Simulation summary

Cs24Pr7AlO24 [Cm, monoclinic]
functional: GGA-PBEsol
unit cell volume (Z = 2): 3024 Å³
volume per atom: 27.00 Å³

CaMg2Ag4 [I4/mmm, tetragonal]
functional: r²SCAN+rVV10
unit-cell volume: 279.6 Å³
number of formula units Z: 2

1T-titanium disulfide
functional: r²SCAN+rVV10
volume of the conventional unit cell: 57.84 Å³
number of atoms in the cell: 3

NbCu [P4/nmm, tetragonal]
functional: GGA-PBE
unit cell volume: 62.01 Å³
number of formula units Z: 2

Cs4Pb3P4S15 [P1]
functional: r²SCAN
unit-cell volume (Z = 1): 779.0 Å³

Nd3Re2B10 [P2/m]
functional: GGA-PBE
cell volume V (15 atoms): 173.6 Å³

ZrIrBi [F-43m, cubic]
functional: r²SCAN+D3(BJ)+SOC
volume of the conventional unit cell (Z = 4): 263.6 Å³

A15 V3Pt
functional: GGA-PBEsol
volume of the conventional unit cell (8 atoms): 108.2 Å³